First-principles data

[PET-OMat-S (machine-learned potential)] hexagonal MgS (space group P63mc, No. 186): unit-cell volume = 277.1 Å³, number of atoms in the cell = 12
[GGA-PBE] Mg2B2O5 (space group P-1): unit-cell volume (Z = 2) = 176.2 Å³
[EAM (force field)] orthorhombic MgTiAg4 (space group Cmmm, No. 65): unit-cell volume = 219.5 Å³, number of formula units Z = 2, volume per atom = 18.30 Å³
[r²SCAN] tetragonal LaZnGeF (space group P4/nmm, No. 129): unit-cell volume = 146.9 Å³, number of formula units Z = 2
[GGA-PBEsol] L21 Ni2MgSb: unit-cell volume (16 atoms) = 226.4 Å³
[PET-OMAD-S (machine-learned potential)] tetragonal HfZrInAl (space group P4mm, No. 99): unit-cell volume = 79.25 Å³, number of formula units Z = 1
[PET-OMat-S (machine-learned potential)] Rh2CuAl (space group Fm-3m): unit-cell volume = 212.6 Å³, number of formula units Z = 4
[GGA-PBEsol] trigonal HfZr2O6 (space group P-3m1, No. 164): unit-cell volume = 96.67 Å³, number of atoms in the cell = 9
[optB86b-vdW] tetragonal K2CaI2F2 (space group I4/mmm, No. 139): unit-cell volume = 380.1 Å³, number of atoms in the cell = 14
[PET-OMat-S (machine-learned potential)] pyrite-type NiS2 (space group Pa-3): unit-cell volume (Z = 4) = 177.1 Å³, volume per atom = 14.76 Å³
[GGA-PBEsol] tetragonal BaSrMoO4 (space group I4mm, No. 107): unit-cell volume = 208.1 Å³, number of formula units Z = 2
[PBE+D3(BJ)] CdI2-type MgI2 (space group P-3m1, No. 164): unit-cell volume (Z = 1) = 100.4 Å³
[r2SCAN+rVV10] Co2Ni4Pt3 (space group C2/m): unit-cell volume = 223.4 Å³, number of formula units Z = 2, volume per atom = 12.41 Å³
[HSE06+D3] LaPO4 (space group P21/c): unit-cell volume (Z = 4) = 300.0 Å³
[r2SCAN+rVV10] tetragonal Li2HgO2 (space group I4/mmm, No. 139): unit-cell volume = 113.4 Å³, number of atoms in the cell = 10
[MACE-MPA-0 (machine-learned potential)] monoclinic ScS2 (space group C2/m, No. 12): unit-cell volume = 239.5 Å³, number of atoms in the cell = 12